Calculations on TiCo₂Ir (space group P4/mmm, tetragonal) with r²SCAN yield a formation enthalpy of -0.40 eV atom⁻¹.